First-principles data

NaCu2O2 (Pnma, orthorhombic) by r²SCAN+rVV10 → density 5.24 g/cm³, energy above competing phases -41 meV/atom, cohesive energy 4.04 eV/atom